Calculated properties

C6H6O4 (space group P21) | r2SCAN+D3(BJ) | conventional cell volume (32 atoms) 292.6 Å³ | volume per atom 9.143 Å³